| Formula | Symmetry | System | Functional | Calculated band gap [eV] |
|---|---|---|---|---|
| Ru1 Ti5 | Cmmm, #65 | - | PBEsol | 0.00 |
| La1 O4 Y1 | P21/m, #11 | - | r2SCAN0 | 6.37 |
| C10H6Te2 | P-1, #2 | - | DSH | 3.70 |
| Zn3Ni2Mn4O12 | C2/c | - | r2SCAN+U | 0.37 |
| As2 Mg1 Sn2 | Cmc21, #36 | - | HSE06 | 0.00 |
| OsO2 (osmium dioxide) | P42/mnm, #136 | - | B3LYP | 0.64 |
| Heusler CeAu2In | - | - | PBEsol | 0.00 |
| Ag1 Au1 F8 Pd2 | P-1, #2 | - | r2SCAN+rVV10 | 0.11 |
| CO2 (carbon dioxide) | P42/mnm, #136 | at 8 GPa | LAK | 7.28 |
| KNa4Cu3F12 | Im-3 | - | HSE06 | 0.00 |
| C1 N1 Zr4 | Cmmm, #65 | -1% biaxial strain in the (010) plane | HSEsol | 0.00 |
| YMg7Ni5 | Imm2 | - | r²SCAN | 0.00 |
| ScGeSbS4 | R3m | - | MS2 | 0.53 |
| MgY2ScAs | P4/mmm | - | BLYP | 0.00 |
| Fe2 Ga1 Rh5 | Pbam, #55 | - | r²SCAN | 0.00 |
| Ni2 Pd1 Ta1 | I4/mmm, #139 | - | r²SCAN | 0.00 |
| NaPbBr2Cl | Cmcm | - | r2SCAN+rVV10 | 3.68 |
| Ga1 In1 La2 Se5 | Cmc21, #36 | - | r2SCAN+rVV10 | 0.55 |
| RbHg4P2Bi | R-3m | - | HSE06 | 0.00 |
| ordered Sn0.5Ge2Si0.5N4 | Pm, #6 | - | mBJ | 3.23 |
| Cl6 K2 Na1 Sb1 | P21/c, #14 | - | HSEsol | 4.14 |
| Ag3 Br2 Cl6 Te1 | C2/m, #12 | - | HSE06 | 0.00 |
| Ag1 Au1 Ca1 Pd1 | I-4m2, #119 | - | HSE06 | 0.00 |
| Ba1 Li1 Lu1 Te3 | P21/m, #11 | - | HSE06 | 1.59 |
| Ni1 Pd1 Te1 | Pnma, #62 | - | r²SCAN | 0.00 |
| As3 Cr1 Fe3 | Pnma, #62 | - | r2SCAN+rVV10 | 0.00 |
| Au1 S4 Sc6 | Cmcm, #63 | - | HSE06 | 0.00 |
| Ni1 Ru1 Y4 | I422, #97 | - | r2SCAN+rVV10 | 0.00 |
| O24 P7 V6 | P21/m, #11 | - | HSE06 | 0.00 |
| Ga1 Pt1 Zn1 | P4/nmm, #129 | - | r²SCAN | 0.00 |
| CoZn5 | R32 | - | HSE06 | 0.00 |
| Au1 Zn2 Zr1 | Fm-3m, #225 | (110) face, 9.0 Å film | r2SCAN+SOC | 0.00 |